Task: estimate the vdW-DF-cx result for Ta₈NiPt₃ in P422.
Answer: unit cell volume 202.6 Å³ and number of formula units Z 1